Simulation summary

CsPt₃PbBi₂ intermetallic in R3̄m / r2SCAN / unit cell volume (hexagonal axes) 683.8 Å³ / number of atoms in the cell 21 / volume per atom 32.56 Å³
barium calcium molybdenum oxide (BaCaMo₂O₈) in I4̄ / PET-OMat-S (machine-learned potential) / unit cell volume 371.2 Å³ / number of formula units Z 2
K2Ge2Se3 in C2/m / r2SCAN+rVV10 / unit cell volume 801.6 Å³ / number of formula units Z 4
Zr₂Hf₂CN in C2 / PBEsol / unit cell volume (Z = 2) 192.9 Å³
VRe₃S₄Te₄ in R3m / r2SCAN / unit cell volume (hexagonal axes) 781.7 Å³ / number of formula units Z 3 / volume per atom 21.71 Å³
wurtzite CdSe in P6₃mc / PBE+rVV10L / unit cell volume 117.1 Å³ / number of atoms in the cell 4
thallium gallium chloride (TlGaCl₆) in C2 / PET-MAD-S 1.6+D3(BJ) (machine-learned potential) / unit cell volume 405.4 Å³ / number of formula units Z 2
SnSi₃O₈ in C2/m / PBE / unit cell volume 217.6 Å³ / number of formula units Z 2
gadolinium aluminum germanide (GdAl₃Ge) in P3m1 / r2SCAN / unit cell volume 108.9 Å³ / number of formula units Z 1
BiCu₂LaO₂S₂ in Cmm2 / SevenNet-0 (machine-learned potential) / unit cell volume (Z = 6) 801.1 Å³ / volume per atom 16.69 Å³
titanium indium oxide (Ti₆In₂O) in C2/m / PBEsol / unit cell volume (Z = 2) 282.8 Å³ / volume per atom 15.71 Å³
barium sulfide (Ba₂S₃) in I4₁md / PBE+D3 / unit cell volume 589.6 Å³ / number of atoms in the cell 20